First-principles data

r²SCAN+rVV10 run on BiHfSe [P3m1, #156] finished: nearest-neighbour bond length d(Hf–Se) = 2.61 Å, nearest-neighbour bond length d(Bi–Hf) = 3.10 Å
r²SCAN+rVV10 run on Ge3Cl2Br4 [P-3m1, #164] (remark: doubtful) finished: hole effective mass (harmonic mean over directions) = 3.439 m_0